CoFeNi (I4mm) was studied in PBEsol, where its cell volume V (6 atoms) equals 64.11 Å³. AgAlSTe (I212121) was studied in r²SCAN, where its unit cell volume equals 409.5 Å³ and its number of atoms in the cell equals 16. Within optB88-vdW, FeCoO4 (P2/m) is found to have a conventional cell volume (Z = 1) of 59.58 Å³. Within LDA, GeSn (P3m1) is found to have a cell volume of 225.5 Å³, a number of formula units Z of 4 and a volume per atom of 28.19 Å³. Within PET-OMat-S (machine-learned potential), HfN2Sc (P63/mmc) is found to have a conventional cell volume of 93.27 Å³, a number of formula units Z of 2 and a volume per atom of 11.66 Å³. Sc2TiZnC (P4/mmm) was studied in PBEsol, where its volume of the conventional unit cell (5 atoms) equals 81.69 Å³ and its volume per atom equals 16.34 Å³. Within PET-OMat-S (machine-learned potential), CdCo6Cu2Si3 (Cmmm) is found to have a unit cell volume of 278.0 Å³, a number of formula units Z of 2 and a volume per atom of 11.58 Å³. CoMgTe3 (P21) was studied in r²SCAN+rVV10, where its conventional cell volume (40 atoms) equals 1030 Å³.